Calculated properties

crystal  symmetry  method  result
triclinic GdAlTe2 (gadolinium aluminum telluride)  P1  GGA-PBEsol  unit cell volume 103.3 Å³; number of formula units Z 1
trigonal NbMoS2Se2  P3m1  PBE+D3(BJ)  unit cell volume 114.6 Å³; number of atoms in the cell 6; volume per atom 19.11 Å³
hexagonal KTaB4 (potassium tantalum boride)  P6/mmm  r2SCAN meta-GGA  unit cell volume (Z = 1) 68.10 Å³
monoclinic SiP2O7  C2  r2SCAN meta-GGA  unit cell volume (Z = 2) 194.4 Å³
hexagonal MoSSe  P-6m2  PBE+D3(BJ)  unit cell volume (6 atoms) 110.5 Å³
monoclinic IrSi (iridium silicide)  P2_1/c  r2SCAN meta-GGA  unit cell volume (8 atoms) 112.9 Å³; volume per atom 14.11 Å³
orthorhombic YAsSe  Pnma  r2SCAN meta-GGA  unit cell volume 269.5 Å³; number of formula units Z 4
hexagonal B2O3  P6_1  r2SCAN meta-GGA  unit cell volume (Z = 6) 215.7 Å³
hcp Fe  -  mBEEF  unit cell volume 19.38 Å³; number of atoms in the cell 2
Cd2AgInS4  Cm  GGA-PBEsol  unit cell volume 389.6 Å³; number of atoms in the cell 16
orthorhombic Rb2Pd3Se4 (rubidium palladium selenide)  Fddd  GGA-PBE  unit cell volume (72 atoms) 2065 Å³; volume per atom 28.68 Å³
orthorhombic BaSrSn2S6 (barium strontium tin sulfide)  Amm2  PBEsol+D3(BJ)  unit cell volume (20 atoms) 445.0 Å³; volume per atom 22.25 Å³
tetragonal Co2ZrSi2 (cobalt zirconium silicide)  I4/mmm  MS1  unit cell volume 132.2 Å³; number of atoms in the cell 10
orthorhombic ScInSe3 (scandium indium selenide)  Cmc2_1  r2SCAN meta-GGA  unit cell volume (20 atoms) 531.8 Å³; volume per atom 26.59 Å³
hexagonal ReB4 (rhenium boride)  P6_3/mmc  HSE06 hybrid DFT  unit cell volume 79.10 Å³; number of atoms in the cell 10
KNaCu2Te2  P-3m1  r2SCAN meta-GGA  unit cell volume (6 atoms) 156.9 Å³